Computed values

When Pt4Si3Ge5 in P-43m is calculated with optB88-vdW, the unit-cell volume is 220.2 Å³ and the number of formula units Z is 1.

When Sc4Ta2C5 in Cm is calculated with DFT (r2SCAN), the unit-cell volume is 291.9 Å³, the number of atoms in the cell is 22 and the volume per atom is 13.27 Å³.

When Lu$_{5}$Se$_{4}$ in R$\bar{3}$m, No. 166 is calculated with DFT (r2SCAN), the volume of the conventional unit cell (hexagonal axes) is 630.7 Å³ and the number of formula units Z is 3.

When Mg$_{2}$PbS$_{3}$ in P$\bar{3}$m1, No. 164 is calculated with DFT (r2SCAN), the unit cell volume (6 atoms) is 123.0 Å³ and the volume per atom is 20.50 Å³.

We ran r²SCAN+U on Li$_{2}$Mn$_{2}$(SO$_{4}$)$_{3}$ in I$\bar{4}$, No. 82 and found that its cell volume V (Z = 2) is 538.5 Å³.

We ran rev-vdW-DF2 on VGe$_{2}$Sb in P3m1, No. 156 and found that its cell volume is 275.1 Å³ and its number of atoms in the cell is 12.

We ran DFT (r2SCAN) on AuBPAs in Pmm2, No. 25 and found that its conventional cell volume (Z = 1) is 65.53 Å³.

When AgAu5TaNbS8 in P-4m2 is calculated with AM05, the cell volume is 407.3 Å³ and the number of atoms in the cell is 16.

When PtAg$_{15}$ in P$\bar{6}$m2, No. 187 is calculated with r²SCAN+SOC, the volume of the unit cell (Z = 1) is 274.2 Å³ and the volume per atom is 17.14 Å³.

We ran DFT (PBEsol) on AgIn in P$\bar{3}$m1, No. 164 and found that its unit-cell volume (Z = 2) is 81.95 Å³.

We ran DFT (PBEsol) on AgMgBi in C2/m, No. 12 and found that its conventional cell volume is 285.4 Å³ and its number of formula units Z is 4.

We ran MS-PBEl on La$_{2}$AsBi in R$\bar{3}$m, No. 166 and found that its cell volume V (hexagonal axes) is 393.7 Å³, its number of formula units Z is 3 and its volume per atom is 32.81 Å³.

We ran rVV10 on Ir$_{2}$SeSF$_{2}$ in Pm, No. 6 and found that its cell volume V is 102.8 Å³ and its number of formula units Z is 1.

We ran DFT (PBEsol) on ordered Hf$_{0.5}$Zr$_{0.5}$O$_{2}$ in Pc, No. 7 and found that its volume of the conventional unit cell is 138.1 Å³, its number of atoms in the cell is 12 and its volume per atom is 11.50 Å³.

When In$_{5}$NP$_{3}$As in Imm2, No. 44 is calculated with DFT (PBEsol), the volume of the conventional unit cell (20 atoms) is 471.1 Å³.

We ran DFT (r2SCAN) on W$_{2}$CO$_{2}$ in P$\bar{6}$m2, No. 187 and found that its unit cell volume is 113.5 Å³ and its number of formula units Z is 2.

When Sr$_{4}$Ga$_{3}$Si in Pmm2, No. 25 is calculated with DFT (r2SCAN), the cell volume is 242.7 Å³ and the number of formula units Z is 1.

We ran DFT (r2SCAN) on BeMg3S4 in I-42m and found that its cell volume (16 atoms) is 325.8 Å³.

When BaPdCd in P63/mmc is calculated with DFT (r2SCAN), the unit-cell volume is 176.0 Å³ and the number of formula units Z is 2.

We ran PET-OMat-S+D3(BJ) (machine-learned potential) on Hf2ZrS5Te in P1 and found that its conventional cell volume is 209.5 Å³, its number of formula units Z is 1 and its volume per atom is 23.28 Å³.

We ran SevenNet-0 (machine-learned potential) on Cd3Hg2SeTe4 in R3m and found that its volume of the unit cell (hexagonal axes) is 1061 Å³ and its number of formula units Z is 3.

We ran DFT (PBEsol) on AuCu$_{2}$Al in P2$_{1}$/m, No. 11 and found that its cell volume V (Z = 2) is 109.0 Å³.

We ran DFT (r2SCAN) on Pb2FeAsO6 in Fm-3m (remark: not the ground state) and found that its unit cell volume (40 atoms) is 469.0 Å³.

When In$_{2}$Ga$_{5}$As$_{7}$ in R3m, No. 160 is calculated with DFT (r2SCAN), the unit-cell volume (hexagonal axes) is 1023 Å³ and the number of atoms in the cell is 42.